V6CoBa7O21Cl4 (space group No. 63) by r2SCAN+U => cell volume per atom 16.9 Å3/atom
LaZn2Si2 (space group I4/mmm) by r²SCAN => density of electronic states at ε_F 0.35 per eV per atom
Pt2LaSb2 (space group No. 129) by r²SCAN => La 5d projected DOS at the Fermi level (states/eV per La atom) 0.39, La 4f projected DOS at the Fermi level (states/eV per La atom) 0.081, Pt 5d projected DOS at the Fermi level (states/eV per Pt atom) 0.20, Sb 5s projected DOS at the Fermi level (states/eV per Sb atom) 0.026, Sb 5p projected DOS at the Fermi level (states/eV per Sb atom) 0.22
Hg2TeS (space group R3m) by r2SCAN+rVV10 => Hg 5d projected DOS at the Fermi level (states/eV per Hg atom) 0.007, Te 5s projected DOS at the Fermi level (states/eV per Te atom) 0.00, Te 5p projected DOS at the Fermi level (states/eV per Te atom) 0.13, S 3p projected DOS at the Fermi level (states/eV per S atom) 0.018
In2MgSc9 (space group No. 123) by r²SCAN => Sc 3d projected DOS at the Fermi level (states/eV per Sc atom) 0.88, In 5s projected DOS at the Fermi level (states/eV per In atom) 0.006, In 5p projected DOS at the Fermi level (states/eV per In atom) 0.16
Cu2MgSiSeS3 (space group Cm) by r2SCAN+rVV10 => calculated Kane energy at the minimum direct band gap 2.03 eV
Sn2O3 (space group No. 148) by r2SCAN+rVV10 => minimum optical phonon frequency ω_min at the Γ point (imaginary modes negative) 117.0 cm⁻¹
TaTe4(100) (P4/mcc)/BaZrO3(100) (Pm-3m) interface by r2SCAN+rVV10 (remark: this method failed a lab check: work of separation) => W_sep 0.39 J/m^2
MoZrHf2O8 (space group No. 111) by r²SCAN (remark: doubtful) => m_e* 2.14 m0
CdZnTe2 (space group P3m1) by r2SCAN+rVV10 => specific heat c_v at 298 K 0.224 J/g·K
ZrO2 (space group No. 137) by HSE => unit-cell edge length a 3.591 Å, lattice parameter c 5.198 Å, mass density 6.106 g/cm3, average nearest-neighbor distance 2.073 Å, minimum first-shell distance around Zr 2.073 Å, longest Zr bond length in the first coordination shell 2.073 Å; vs measured: a = 5.11 Å (tetragonal, face-centred fluorite-type cell), density 6.1 g/cm³ (tetragonal, high-temperature form)
AuY4CSb (space group No. 63) by r²SCAN => solar-weighted absorptance of an optically thick sample 56 %, visible light transmission (VLT) through a 10 nm film 34 %, width of the hyperbolic frequency range 0.00 eV, mean imaginary part of the interband dielectric function from 800 to 2500 nm 21